Ti₃PdC [#74]
functional: DFT (r2SCAN)
real part of the dielectric constant at a wavelength of 633 nm: 5.6
absorptive part ε2 of the complex permittivity for 633 nm light: 19

Cd₃Be₂Se₃Te₂ [#160], at p = 4 GPa
functional: DFT (r2SCAN)
cell parameter a: 3.805 Å
lattice constant c: 49.29 Å
crystal density: 6.831 g/cc
mean NN distance: 2.675 Å

HgGaAlSiAs₄ [#82]
functional: r2SCAN+rVV10
compression modulus: 74 GPa

Na₂Np₂HfS₆ [#12]
functional: DFT (r2SCAN)
electron density-of-states effective mass: 0.71 m_0
CB effective density of states at 300 K: 1.5e+19 cm⁻³
spacing of the two lowest conduction bands in the spin channel of the CBM: 0.22 eV
energy of the opposite-spin conduction band minimum above the CBM: 0.33 eV
hole effective mass mh*: 1.1 m_0
valence-band density-of-states effective mass: 1.6 m_0

ordered Ba₀.₈Ca₀.₂Te [#139], +0.8% biaxial strain parallel to (110)
functional: hybrid DFT (HSE06)
cell parameter a: 4.928 Å
lattice constant c: 34.80 Å
crystal density: 4.823 g/cc
mean NN distance: 3.387 Å
min. Te–1NN distance: 3.283 Å
longest Te–X distance (X = first-shell neighbor): 3.613 Å

Tl₂CeAg₂Te₄ [#12]
functional: r2SCAN+rVV10
E_hull: 2 meV atom⁻¹
E_coh: 3.49 eV atom⁻¹
crystal density: 7.77 g/cc
spin-orbit-corrected formation energy per atom: -0.638 eV atom⁻¹

K₃Pu₃SnSe₈ [#166]
functional: r2SCAN+rVV10
volume magnetization μ0M: 0.36 T
P(EF): 85 %

Ca₂SiSe₄ [#62], H interstitial (Hᵢ)
functional: r2SCAN+rVV10 with HSE06 band edges
(+/−) level relative to the valence band maximum: 1.81 eV
(+/−) level's depth below the conduction band minimum: 1.65 eV

Nd₃SrN [#221]
functional: hybrid DFT (HSE06)
compression modulus: 51 GPa

Ca₂SiF₈ [#12], calculated at 600 K
functional: DFT (r2SCAN)
third- to second-order force ratio F3/F2 in percent at classical thermal displacements: 21
four-phonon percentage of the total scattering rate of heat-carrying phonons: 24
wave-like tunneling share of κL in percent: 26

NaBi [P4/mmm]
functional: r2SCAN+rVV10
remark: has imaginary modes
wavenumber of the most imaginary phonon mode: -22 cm-1
high-frequency edge of the phonon DOS: 174 cm-1

AgGa0.233Rh0.767O2 [R-3m], random alloy
functional: DFT (r2SCAN)
average Ga–O bond length: 2.00 Å
average Rh–O bond length: 2.04 Å

anti-Ruddlesden-Popper Sr₄Sb₂O [#139]
functional: r2SCAN+rVV10
modulus of rigidity (G): 30.7 GPa
Young's modulus (Y): 75.2 GPa
Poisson's ratio ν: 0.22
crystal density: 4.79 g/cc
bulk modulus under hydrostatic loading: 45.0 GPa
AU: 0.16

LaCrSbO₆ [#9]
functional: r2SCAN+U
lanthanum electric field gradient (Vzz): -8.94 ×10²¹ V/m²
EFG asymmetry (La): 0.51
La quadrupolar coupling constant CQ (absolute value): 44.5 MHz
maximum lanthanum nuclear quadrupole resonance (NQR) frequency: 9.29 MHz
chromium electric field gradient (Vzz): -8.74 ×10²¹ V/m²
EFG asymmetry (Cr): 0.09

Rb₂CdNpO₆ [#225]
functional: DFT (r2SCAN)
average volume per atom: 15.6 Å3/atom

NiAl₂O₄ spinel, substitutional Zn impurity at the Al site (Zn_Al), 1/16 substitution
functional: DFT (PBEsol)
electronic density of states near the Fermi level (within about 0.4 eV): 0.396 states/eV per atom
spin polarization P close to the Fermi level: -99.81 %
net spin magnetic moment per cell: 17 μB
largest atomic spin magnetic moment: 1.572 μB

Ca₂Al₂SiO₇ [#4], calculated at 300 K
functional: DFT (r2SCAN)
phonon frequency below which 50% of the heat is carried: 87 cm-1
phonon frequency below which 90% of the heat is carried: 393 cm-1

Al2AsSb [Pmn21]
functional: SCAN
average volume per atom: 25.9 Å3/atom

FeSi₃ [#11]
functional: DFT (r2SCAN)
crystal density: 4.27 g/cc
decomposition energy (negative if stable): 127 meV atom⁻¹
E_coh: 4.75 eV atom⁻¹
total density of states (TDOS) at EF: 0.13 per eV per atom

LiC5H3O4N2·H2O [P1]
functional: r2SCAN and r2SCAN+rVV10
refractive index for light polarized at θ = 69° from z and φ = −50° from x: 1.423
refractive index for light polarized at θ = 52° from z and φ = −158° from x: 1.718
refractive index for light polarized at θ = 45° from z and φ = 61° from x: 1.762

Au5NiP [P4/mmm]
functional: DFT (PBEsol)
average volume per atom: 16.5 Å3/atom

NiSbF₅ [#2]
functional: r2SCAN+U and HSE06
maximum polar-mode LO frequency ωLO: 570 cm-1

Li₂MgSnCl₆ [#146]
functional: r2SCAN shifted to the HSE06 gap
static index of refraction (electronic only): 1.89
ε_inf: 3.56
589 nm refractive index: 1.94
long-wavelength Δn: 0.014
589 nm birefringence: 0.013
νd: 23

ScTiRh₄Al₂ [#123]
functional: DFT (r2SCAN)
compression modulus: 196 GPa